Computed values

- Sc2TiO5 in Pnma: DFT (r2SCAN) ΔE(VB1–VB2) 0.00 eV
- Li2TlPuO6 in R3: DFT (r2SCAN) net magnetization 0.0 μ_B/atom